Computed values

Q: What does r2SCAN with HSE06 band edges give for a substitutional Cu dopant in C (Fd-3m, #227)?
A: The relaxation energy (electron capture at charge 0) is 0.17 eV, the mean phonon energy (electron capture at charge 0) is 106 meV and the lower bound on the Huang Rhys factor (electron capture at charge 0) is 1.6.